First-principles data

* PbBr2 [P-3m1]: HSEsol conventional cell volume (Z = 1) 109.9 Å³